Computed values

crystal	space group	theory	p-type doping limit above the VBM [eV]	n-type pinning energy below the conduction band minimum [eV]
Zn$_{2}$Sn$_{2}$As$_{3}$N	C2	r2SCAN with HSE06 band edges	-0.09	-0.49
AgCd2InS4	I-42m	r2SCAN+rVV10 with HSE06 band edges	0.67	0.25